AgAu8In3 (R3m); r2SCAN; volume of the conventional unit cell (hexagonal axes): 726.7 Å³; number of formula units Z: 3
AgCu2Al (R3m); PET-OMAD-S (machine-learned potential); volume of the conventional unit cell (hexagonal axes): 322.4 Å³; number of atoms in the cell: 24; volume per atom: 13.43 Å³